When Pt3Sn(111) on Ga2O3(100) (β-gallia structure) is calculated with r²SCAN+rVV10 (remark: this method failed a lab check: a work of adhesion's change between two substrates), the interface separation energy is 0.750 J m-2, the work of adhesion Wad (at most 2γ_metal) is 0.749 J m-2 and the contact angle is 124 deg.
We ran r²SCAN+rVV10 on Cmcm NbB(010) covered by C2/m Ta2Te3(20-1) and found that its work of separation per unit area is 1.89 J m-2, its shortest interatomic distance across the interface is 2.73 Å and its interfacial contact potential is 0.703 eV.
When P6_3mc ZnO(11-20) covered by Fd-3m ZrMo2(100) is calculated with r²SCAN+rVV10 (remark: this method failed a lab check: work of separation), the work of separation per unit area is 3.11 J m-2.
We ran r²SCAN+rVV10 on F-43m NdPdBi(110) covered by F-43m CdTe(110) and found that its work of separation per unit area is 1.37 J m-2, its shortest interatomic distance across the interface is 2.81 Å and its interface dipole barrier is 0.68 eV.
We ran r²SCAN+rVV10 on I-42d AgAlTe2(110) covered by P6_3/mmc Co(10-11) (remark: this method failed a lab check: work of separation) and found that its work of separation per unit area is 1.65 J m-2.
When Cmcm CsCuO(110) covered by P6_3/mmc V2AlC(0001) is calculated with r²SCAN+rVV10 (remark: this method failed a lab check: work of separation), the work of separation per unit area is 0.40 J m-2.
When I4/mmm WSi2(001) covered by Im-3m Ta(100) is calculated with r²SCAN+rVV10, the work of separation per unit area is 5.21 J m-2, the shortest interatomic distance across the interface is 2.69 Å and the interfacial contact potential is -0.345 eV.
When the Al-terminated Ti2AlC(0001)/Ca(111) interface is calculated with r²SCAN+rVV10, the interface separation energy is 1.60 J m-2, the work of adhesion Wad (at most 2γ_metal) is 1.12 J m-2, the contact angle is 0 deg and the interlayer distance at the interface is 2.51 Å.
When the corundum-type Al2O3(01−12)/Mo(110) interface is calculated with r²SCAN+rVV10 (remark: this method failed a lab check: a work of adhesion's change between two substrates), the interface separation energy is 1.82 J m-2, the work of adhesion Wad (at most 2γ_metal) is 1.82 J m-2 and the contact angle is 117 deg.
We ran r²SCAN+rVV10 on R-3m KTbS2(10-14) covered by Fd-3m YNi2(110) (remark: this method failed a lab check: work of separation) and found that its work of separation per unit area is 1.37 J m-2.
We ran r²SCAN+rVV10 on I-4 Zr3Te(100) on F-43m ZnS(110) (remark: this method failed a lab check: work of separation) and found that its work of separation per unit area is 1.86 J m-2.
When P-4m2 Ga2AsP(100) [zincblende (110)] covered by Pm-3m Fe4N(110) is calculated with r²SCAN+rVV10 (remark: this method failed a lab check: work of separation), the work of separation per unit area is 2.14 J m-2.
We ran r²SCAN+rVV10 on I4/mmm Bi2O2Se(101) on P-6m2 GaSe(0001) and found that its work of separation per unit area is 0.266 J m-2, its shortest interatomic distance across the interface is 3.37 Å and its interface dipole barrier is -0.0134 eV.
We ran r²SCAN+rVV10 on I4/mmm In(101) on Cmcm ZrTe5(010) and found that its work of separation per unit area is 0.373 J m-2, its shortest interatomic distance across the interface is 2.85 Å and its interfacial contact potential is -0.591 eV.
When Im-3m W(111) covered by Im-3m Nb(110), fit 4 is calculated with r²SCAN+rVV10, the work of separation per unit area is 4.72 J m-2, the shortest interatomic distance across the interface is 2.52 Å and the interfacial contact potential is 0.465 eV.
We ran r²SCAN+rVV10 on Pn-3m SiC2N4(110) covered by P-4m2 Si3Ge(112) [diamond structure (110)] and found that its work of separation per unit area is 0.44 J m-2, its shortest interatomic distance across the interface is 1.72 Å and its interface dipole barrier is -0.06 eV.
We ran r²SCAN+rVV10 on P42/mnm MgF2(110) on I4/mmm Sr4As2O(110) and found that its work of separation per unit area is 0.704 J m-2, its shortest interatomic distance across the interface is 2.37 Å and its interface dipole barrier is 2.09 eV.
When R-3m SnSb2Te4(0001) on C2/c Ta2O5(100) is calculated with r²SCAN+rVV10, the work of separation per unit area is 0.29 J m-2, the shortest interatomic distance across the interface is 3.12 Å and the interface dipole barrier is -0.09 eV.
When Fm-3m PbSe(100) covered by C2/m BiSe2(10-1) is calculated with r²SCAN+rVV10, the work of separation per unit area is 0.464 J m-2, the shortest interatomic distance across the interface is 2.97 Å and the interface dipole barrier is 0.667 eV.
We ran r²SCAN+rVV10 on P-3m1 CaMg2Sb2(0001) on P-6m2 InSe(0001) and found that its work of separation per unit area is 0.32 J m-2, its shortest interatomic distance across the interface is 3.06 Å and its interface dipole barrier is -0.37 eV.
We ran r²SCAN+rVV10 on Fm-3m HfB12(110) covered by Pnma TiSi(110) and found that its work of separation per unit area is 3.67 J m-2, its shortest interatomic distance across the interface is 2.10 Å and its interfacial contact potential is -0.853 eV.
When the Mg-terminated KMgF3(001)/TiAl(101) interface is calculated with r²SCAN+rVV10 (remark: this method failed a lab check: a work of adhesion's change between two substrates), the interface separation energy is 0.60 J m-2, the work of adhesion Wad (at most 2γ_metal) is 0.60 J m-2 and the contact angle is 135 deg.
We ran r²SCAN+rVV10 on P63/mmc Ti2AlN(0001) on P63mc BeO(10-10) (remark: this method failed a lab check: work of separation) and found that its work of separation per unit area is 1.68 J m-2.
We ran r²SCAN+rVV10 on P-4m2 InGaSb2(001) [zincblende (100)] covered by Fm-3m SrSe(100) and found that its work of separation per unit area is 0.646 J m-2, its shortest interatomic distance across the interface is 2.87 Å and its interface dipole barrier is -1.21 eV.
When R-3m AgScO2(01-12) covered by P4/mmm TiAlN2(001) [rock salt (100)] is calculated with r²SCAN+rVV10 (remark: this method failed a lab check: work of separation), the work of separation per unit area is 1.71 J m-2.
We ran r²SCAN+rVV10 on Pm-3m PbTiO3(100) covered by I-42d ZnSnP2(100) and found that its work of separation per unit area is 0.44 J m-2, its shortest interatomic distance across the interface is 2.68 Å and its interface dipole barrier is -0.82 eV.
We ran r²SCAN+rVV10 on Pbam Bi2Al4O9(100) covered by P6_3/mmc MoS2(0001), fit 2 and found that its work of separation per unit area is 0.146 J m-2, its shortest interatomic distance across the interface is 3.48 Å and its interface dipole barrier is 0.264 eV.
We ran r²SCAN+rVV10 on Fm-3m NaBr(110) covered by P2_1/c GeS2(001) and found that its work of separation per unit area is 0.18 J m-2, its shortest interatomic distance across the interface is 2.94 Å and its interface dipole barrier is 0.02 eV.
We ran r²SCAN+rVV10 on Pa-3 RuTe2(111) covered by Fd-3m YNi2(111) (remark: this method failed a lab check: work of separation) and found that its work of separation per unit area is 2.97 J m-2.
We ran r²SCAN+rVV10 on the YF3(111)/Pd(111) interface (remark: this method failed a lab check: a work of adhesion's change between two substrates) and found that its interface separation energy is 0.63 J m-2, its work of adhesion Wad (at most 2γ_metal) is 0.63 J m-2 and its contact angle is 132 deg.
When F-43m SiGe(110) covered by Cmcm CrB(010) is calculated with r²SCAN+rVV10 (remark: this method failed a lab check: work of separation), the work of separation per unit area is 3.91 J m-2.
We ran r²SCAN+rVV10 on Pna2_1 BiInO3(010) covered by Fm-3m Au(110), fit 2 (remark: this method failed a lab check: work of separation) and found that its work of separation per unit area is 1.12 J m-2.